PET-MAD-S 1.6 (machine-learned potential) predicts that Cd2BeTe3 in P3m1 has a unit-cell volume of 185.0 Å³ and a number of atoms in the cell of 6.
PET-OMat-S (machine-learned potential) gives NiYGe in P6_3/mmc a unit-cell volume of 109.8 Å³, a number of formula units Z of 2 and a volume per atom of 18.30 Å³.
PET-MAD-S 1.6 (machine-learned potential) gives ordered PbSnS0.5Te0.75Se0.75 in P2/m a unit-cell volume of 477.6 Å³, a number of atoms in the cell of 16 and a volume per atom of 29.85 Å³.
r2SCAN predicts that BiPbPO5 in P-1 has a unit-cell volume of 244.3 Å³ and a number of formula units Z of 2.
SevenNet-0+D3(BJ) (machine-learned potential) gives InScO3 in Pnma a unit-cell volume of 242.5 Å³ and a number of formula units Z of 4.
PBEsol predicts that LiBeBO3 in P-1 has a unit-cell volume of 101.6 Å³ and a number of atoms in the cell of 12.
r2SCAN gives Pt3Mg2Sb in R-3m a unit-cell volume (hexagonal axes, 18 atoms) of 326.5 Å³.
r2SCAN gives NbTaZnO6 in P2_12_12 a unit-cell volume of 409.3 Å³ and a number of formula units Z of 4.
PET-OMat-S (machine-learned potential) gives Mo2LaB2 in I4/mmm a unit-cell volume (Z = 2) of 159.9 Å³ and a volume per atom of 15.99 Å³.
HSE06 gives Hf2Au2InGa in P-4m2 a unit-cell volume of 127.2 Å³, a number of formula units Z of 1 and a volume per atom of 21.20 Å³.
PET-OMat-S (machine-learned potential) predicts that RhCo2Y2Si in C2/m has a unit-cell volume (Z = 2) of 193.2 Å³.
r2SCAN predicts that CsAlMo2O8 in P-4 has a unit-cell volume (12 atoms) of 288.2 Å³ and a volume per atom of 24.02 Å³.
r2SCAN gives Rh2AgF7 in Imma a unit-cell volume (40 atoms) of 589.6 Å³.
PBE gives CdTe a unit-cell volume of 290.0 Å³ and a number of formula units Z of 4.
PET-OMat-S (machine-learned potential) predicts that PbInMg10 in P-62m has a unit-cell volume of 282.2 Å³, a number of atoms in the cell of 12 and a volume per atom of 23.52 Å³.
HSE06 predicts that AlCu2BSe4 in I-4 has a unit-cell volume (16 atoms) of 309.7 Å³.
r2SCAN predicts that Al4Sn3Ta3S20 in P1 has a unit-cell volume of 706.2 Å³ and a number of atoms in the cell of 30.
rVV10 predicts that ordered W0.5Mo0.5O2 in R3m has a unit-cell volume (hexagonal axes) of 209.2 Å³ and a number of atoms in the cell of 18.
r2SCAN+rVV10 gives OsZr2Te2 in P-3m1 a unit-cell volume of 130.8 Å³ and a number of formula units Z of 1.
PBEsol gives BaCaHf2O6 in P4/mmm a unit-cell volume of 140.4 Å³ and a number of formula units Z of 1.
r2SCAN predicts that LiScTe2O6 in R3 has a unit-cell volume (hexagonal axes, Z = 3) of 476.4 Å³.
PBE+D3(BJ) gives Sn2HfS4Se2 in Cm a unit-cell volume of 422.2 Å³ and a number of formula units Z of 2.
PBE gives ordered In0.8Ga0.2P0.4As0.6 in Imm2 a unit-cell volume (20 atoms) of 542.9 Å³.
BEEF-vdW gives PbCa3O5 in P-43m a unit-cell volume of 154.2 Å³, a number of atoms in the cell of 9 and a volume per atom of 17.14 Å³.
r2SCAN predicts that NbLi3S4 in P-43m has a unit-cell volume (Z = 1) of 224.2 Å³.
r2SCAN+rVV10 gives Ni2Bi2S5 in P4_2/m a unit-cell volume of 376.7 Å³ and a number of atoms in the cell of 18.
PBEsol predicts that BiNa2Rb in Fm-3m has a unit-cell volume of 506.8 Å³, a number of atoms in the cell of 16 and a volume per atom of 31.67 Å³.
r2SCAN predicts that GaPt6Nb in Fm-3m has a unit-cell volume (Z = 4) of 490.2 Å³.
r2SCAN gives SnGe4Se5 in Immm a unit-cell volume of 464.2 Å³ and a number of formula units Z of 2.
MACE-MPA-0+D3(BJ) (machine-learned potential) gives ZnAl2SiO6 in P-3m1 a unit-cell volume of 101.6 Å³ and a number of atoms in the cell of 10.
r2SCAN gives K2SeS4 in Pnma a unit-cell volume of 835.8 Å³ and a number of atoms in the cell of 28.
r2SCAN+rVV10 predicts that TiPt2Se5Te in P3m1 has a unit-cell volume of 204.4 Å³, a number of atoms in the cell of 9 and a volume per atom of 22.72 Å³.